Calculated properties

formula, symmetry, case, functional, result, observed
La3GeTe2, P-3m1, -, DFT (LDA), electronic DOS in a window of about ±0.2 eV centered on the Fermi energy 0.445 states/eV per atom, -
tetragonal Zn3P2 (001)/tetragonal InGaP2 (001) [zincblende (100)] interface, -, -, r2SCAN+rVV10, separation work 0.80 J/m^2; closest atomic contact across the interface 2.40 Å; interfacial dipole -0.04 eV, -
monoclinic Bi2 Mg1 O4, C2/m, native bismuth interstitial (Bi_i), r2SCAN with HSE06 band edges, "zero-phonon energy for hole capture at a centre of charge -1 2.28 eV; dFC (hole capture, initial charge state -1) 0.56 eV; photoluminescence peak energy for radiative recombination of a valence-band hole with the defect in charge state -1 1.72 eV; emission linewidth at 300 K for hole capture by the -1 charge state 0.44 eV", -
Sc5Rh4Sn, P4/mmm, -, DFT-r2SCAN, imaginary part of the interband dielectric function at 3 eV 11; imaginary part of the interband dielectric function at 5 eV 12, -
monoclinic Mg1 Na1 O6 W1 Y1, P2_1, -, DFT-r2SCAN, C44 81.6 GPa; C55 79.9 GPa; C66 79.4 GPa; C15 3.6 GPa; C25 -1.3 GPa; C35 7.5 GPa, -
Y8SiTe7Br2, P-1, (-121) surface, DFT-r2SCAN, adsorption energy of the undissociated H2 molecule with the r²SCAN meta-GGA -0.23 eV, -
monoclinic O6 Ti2 Zr1, Cm, -, DFT-r2SCAN, mean onsite force constant of the zirconium atoms 258 N/m; mean onsite force constant of the titanium atoms 390 N/m; mean onsite force constant of the oxygen atoms 222 N/m, -
rhombohedral Hf2 S6 Ti1, R-3, at 2 GPa, r2SCAN+D3(BJ), mean atomic volume 20.2 Å³ per atom, -
cubic Al1 Au2 Ti1, Fm-3m, -, DFT-HSE06, minimum optical phonon frequency ω_min at the Γ point (imaginary modes negative) 81.22 cm^-1, -
BAl4P4As, R3m, -, DFT-HSE06, mass density 2.751 g/cm³; avg. NN distance rNN 2.259 Å; lattice parameter along the a axis 3.770 Å; lattice constant c 46.72 Å; average of the 4 shortest interatomic distances from the B site 2.186 Å, -
cubic Fe3 Ge1, Pm-3m, under uniaxial strain of +1% in the [001] direction, DFT-PBEsol, magnetization M 1.56 μ_B/atom, "unstrained Fe3 Ge1 (cubic, Pm-3m): saturation moment per atom = 1.65 μB"
rhombohedral Ir1 Rb1 Se2, R-3m, constrained to the KIrSe2 lattice, DFT-PBEsol, minimum optical phonon frequency ω_min at the Γ point (imaginary modes negative) 85.59 cm^-1, -
RbKAgSb, P21/m, 121Sb Mössbauer spectrum, r2SCAN+rVV10, "δIS (Sb, rel. to InSb) 1.10 mm/s; nuclear quadrupole coupling constant of antimony 4.06 mm/s; Vzz at the Sb nucleus -9.26 ×10²¹ V/m²; η of the EFG at Sb 0.73", -
Sr0.5Pb0.5ZrO3/BiScO3 on BiScO3(001), -, -, a dielectric-dependent hybrid + SOC, valence-band offset (first layer minus the second layer) 0.125 eV; calculated band gap of the first layer 4.115 eV; calculated band gap of the second layer 3.488 eV, -
Mg8Ga3Ge2, Cmmm, -, DFT-r2SCAN, electronic DOS at the Fermi energy 0.20 per eV per atom, -
RbCeZn2Cl8, R-3, -, r2SCAN+U, magnetization 0.034 T, -
R-3m GeSb2Te4(0001) on R3m MoS2(0001), -, -, r2SCAN+rVV10, separation work 0.28 J/m^2; closest atomic contact across the interface 3.57 Å; interfacial dipole -0.18 eV, -
monoclinic Al5 As6 In1, C2, "neutral arsenic antisite on the indium site (As_In), 48-atom supercell, referenced to the pure elements", DFT-r2SCAN, defect formation enthalpy ΔHf 2.11 eV, -
Ir (111)/Li2CO3 (001) (zabuyelite structure) interface, -, -, r2SCAN+rVV10, interlayer distance at the interface 2.55 Å, -
monoclinic B1 H6 K1 N2, P2_1, n-type carriers, HSE06 + SOC, Seebeck coefficient at 600 K and a carrier concentration of 1e+18 cm⁻³ -681 uV/K; Seebeck coefficient at 600 K and a carrier concentration of 1e+19 cm⁻³ -483 uV/K; Seebeck coefficient at 600 K and a carrier concentration of 1e+20 cm⁻³ -288 uV/K; Seebeck coefficient at 600 K and a carrier concentration of 1e+21 cm⁻³ -114 uV/K, -
monoclinic C2 N2 S2 Sr1 (001) surface, C2/c, N termination above C, DFT-r2SCAN, energy of occupied surface states above the valence band maximum 0.16 eV; average surface stress (fxx + fyy)/2 (positive in tension) 0.4 N/m, -
Ba2RhZn, P63/mmc, -, r2SCAN+rVV10, Vzz at the Ba nucleus -1.95 ×10²¹ V/m²; η of the EFG at Ba 0.00; Ba quadrupolar coupling magnitude 11.1 MHz; highest nuclear quadrupole resonance frequency of barium 5.55 MHz; Vzz at the Rh nucleus 6.47 ×10²¹ V/m²; η of the EFG at Rh 0.00, -
HfNi2B2, I4/mmm, -, DFT-r2SCAN, reflectivity for light of wavelength 450 nm 46 %; reflectivity for light of wavelength 550 nm 56 %; reflectivity for light of wavelength 633 nm 62 %; reflectivity for light of wavelength 650 nm 63 %, -
monoclinic Ag2 Ba2 Se5 Th1, C2/m, -, r2SCAN+rVV10, one-dimensional rms displacement of Ag atoms at 0 K 0.049 Å; one-dimensional rms displacement of Ba atoms at 0 K 0.043 Å; one-dimensional rms displacement of Th atoms at 0 K 0.032 Å; one-dimensional rms displacement of Se atoms at 0 K 0.045 Å, -